When HgCdI$_{4}$ in #115 is calculated with r²SCAN, the mean electron mass within the layers in r2SCAN is 0.27 mₑ.
We ran r²SCAN on PbSnI$_{4}$ in #11 and found that its mean electron mass within the layers in r2SCAN is 0.23 mₑ.